Simulation summary

Compound, Space group, System, Functional, Result
(100) V2In surface, "I4/mmm, tetragonal", slab thickness = 7.9 Å, HSE12s, calculated energy gap 0.00 eV
V3Co2Ga2, R-3m, -, r2SCAN meta-GGA, V 3d contribution to N(EF) in states per eV per V atom 0.88; Co 3d contribution to N(EF) in states per eV per Co atom 0.50; Ga 4s contribution to N(EF) in states per eV per Ga atom 0.015; Ga 4p contribution to N(EF) in states per eV per Ga atom 0.18
PdCu5Ga2, "Pbam, orthorhombic", -, r2SCAN meta-GGA, unscreened plasma energy of the conduction electrons 6.71 eV; minimum unscreened plasma energy over polarizations 6.47 eV; −ε′/ε″ (633 nm) 0.73; αs (opaque sample) 25 %; daylight transmission at 10 nm thickness 31 %; absorptive part ε2 of the interband dielectric function averaged from 800 to 2500 nm 31
La3AgSnS7, "P63, hexagonal", "neutral silver-site vacancy, at the Ag-rich extreme", r2SCAN meta-GGA, formation energy of the unrelaxed defect 1.67 eV
langasite-type Sr3Ga3NbSi2O14, -, 600 K, r2SCAN meta-GGA, phonon thermal conductivity in the a direction inside one 100 nm grain 1.1 W/m·K; intragrain lattice thermal conductivity along b for a grain size of 100 nm 1.1 W/m·K; phonon thermal conductivity in the c direction inside one 100 nm grain 1.4 W/m·K
Ba5P9, "Fdd2, orthorhombic", -, r2SCAN+rVV10, modulus of rigidity 20.5 GPa; Young's modulus 53.1 GPa; lateral contraction ratio ν 0.30; crystallographic density Dx 4.20 g/cm^3; bulk modulus −V(∂P/∂V) 43.2 GPa; universal anisotropy 0.14
Cd2HgAsI3, "Pm, monoclinic", -, DFT (PBEsol), electron band mass 0.13 m₀
alluaudite NaFe3(PO4)3, -, -, r2SCAN+U, DOS effective mass md* of the conduction band 16 m₀; effective density of states for electrons at T = 300 K 1.5e+21 cm⁻³; energy of the next same-spin conduction band above the lowest conduction band 0.00 eV; mh* 17 m₀; density of states effective mass of holes 13 m₀; valence band effective density of states Nv at 300 K 1.1e+21 cm⁻³